Calculated properties

1. PbNpZrO6 (space group P-31c): r2SCAN conduction-band effective mass 15.00 mₑ